Calculated properties

The (11-20) facet of La3AgSiS7 (space group No. 173) (half a layer of Ag2Si2S2 termination above S, from the bulk band edges) was studied in HSE06, where its surface ionization energy equals 6.21 eV.
Within r2SCANh, ordered In0.5Ga0.5N (space group No. 122) (remark: without LO-TO splitting) is found to have a highest zone-center phonon frequency of 664 cm⁻¹.
Within LDA, the (110) facet of ScTiCo2 (space group No. 123) (4.2 Å film) is found to have a net magnetic moment of 0.00 μB per atom.
Within r2SCAN+rVV10, Li2SrPuBr8 (space group No. 2) is found to have a site moments (Pu) of 4.02 μB.
Within r2SCAN, Sc3SiB6 (space group No. 63) is found to have a density of 3.47 g/cm³, an energy above competing phases of 79 meV/atom, a cohesive energy of 6.12 eV/atom and a states at Fermi level of 0.28 per eV per atom.
Ti2Pd3Al (space group No. 65) was studied in r2SCAN, where its states at the Fermi level equals 0.70 per eV per atom.
Within r2SCAN+rVV10, LiGa(111)/SiGe(110) is found to have a shortest distance across of 2.44 Å and an interface dipole of -1.71 eV.
Within HSE06, H on O's site in amorphous ZrO2 (mean over sites) (remark: this method missed its lab check; a learned potential made the glass; only 2 of 6 sites gave a value) is found to have a vertical level above valence band (charge -1 to 0) of 4.10 eV and a vertical level below conduction band (charge -1 to 0) of 1.21 eV.
Ca2ScZrBi4 (space group P2/m) was studied in r2SCAN+rVV10, where its interband ε2 (3 eV) equals 10 and its interband ε2 (5 eV) equals 8.4.
Within r2SCAN+rVV10 with HSE06 band edges, a ZrAl3(001)/LaSeF(10-10) Schottky contact (remark: this method failed a lab check: a barrier's change between two metals on one substrate) is found to have an electron barrier of 0.53 eV and a hole barrier of 1.92 eV.
CeIrSb (space group No. 62) was studied in r2SCAN, where its bulk modulus equals 114 GPa.
Within r2SCAN, RhIr2Al3 (space group P4/mmm) is found to have an interband ε2 (0.5 eV) of 23, an interband ε2 (0.75 eV) of 27, an interband ε2 (1 eV) of 26, an interband ε2 (1.25 eV) of 23, an interband ε2 (1.5 eV) of 19 and an interband ε2 (2 eV) of 14.
SrSn3 (space group No. 166) was studied in r2SCAN, where its width of hyperbolic range equals 0.00 eV and its mean interband ε2 from 800 to 2500 nm equals 59.
AlBN2 (space group No. 115) (+3% biaxial strain in the (110) plane, other dimensions held) was studied in PBEsol, where its static dielectric constant equals 10.7.
Nd2Ta2O7Cl2 (space group No. 12) was studied in r2SCAN, where its electrons per atom (filled shells, Cl 3p) equals 5.4 and its band centre from the valence band top (filled shells, Cl 3p) equals -1.43 eV.
Within r2SCAN, GaTaO4 (space group Pnc2) is found to have a volume of 10.6 Å³ per atom.
BaCF (space group No. 12) was studied in SevenNet-l3i5 (machine-learned potential), where its formation energy equals -1.98 eV per atom.
Within r2SCAN, Y3VCo8 (space group No. 160) is found to have a volume of 15.0 Å³ per atom.
SnGe4 (space group Imma) was studied in GFN1-xTB (tight binding) (remark: without LO-TO splitting), where its highest zone-center phonon frequency equals 237 cm⁻¹.
Hg4ZnSe2Te3 (space group R3m) (-1% biaxial strain in the (11-20) plane) was studied in PET-OMat-S+D3(BJ) (machine-learned potential), where its lowest optical phonon at the zone centre (negative if imaginary) equals 14.94 cm⁻¹.
Within PBEsol, BaMgSbF (space group No. 129) is found to have a volume of 25.2 Å³ per atom.
YTi2Co2 (space group No. 69) was studied in PBEsol, where its volume equals 16.3 Å³ per atom.
Within r2SCAN shifted to the HSE06 gap, Mn2IrS4 (space group P4122) is found to have a refractive index at 589 nm (across c) of 3.58 and a refractive index at 589 nm (along c) of 3.79.
Within r2SCAN, Cr2NiRh2 (space group No. 12) is found to have a mean field temperature of 934 K, a Curie Weiss temperature of -1280 K and a magnon bandwidth of 241 meV.
Within r2SCAN, BaCuSeF (space group No. 129) (remark: has imaginary modes) is found to have a most imaginary phonon frequency of -9 cm-1, a highest phonon frequency of 355 cm-1 and a highest longitudinal phonon frequency at gamma of 355 cm-1.
CaGaSiN (space group P4/nmm) was studied in HSE06, where its density of states within about 0.2 eV of the Fermi level equals 0.071 states/eV per atom.
Hf2GeN4 (space group P-3m1) was studied in PBEsol, where its lowest optical phonon at the zone centre (negative if imaginary) equals 73.05 cm⁻¹.
HfAl2 (space group No. 65) was studied in PBEsol (remark: without LO-TO splitting), where its highest zone-center phonon frequency equals 328 cm⁻¹.
Y4Rh2CuGa (space group No. 123) was studied in r2SCAN, where its calculated band gap equals 0.00 eV.
RaSnH6 (space group R-3) was studied in PBEsol, where its formation energy equals -0.05 eV per atom.
Sr3LaScN4 (space group No. 1) was studied in r2SCAN, where its volume equals 19.3 Å³ per atom.
Within N12, a hafnium-on-titanium substitution (Hf_Ti) in L12 TiRh3 (1 in 8) (remark: doubtful: it includes the strain energy of another functional's geometry) is found to have a substitution energy of -0.46 eV.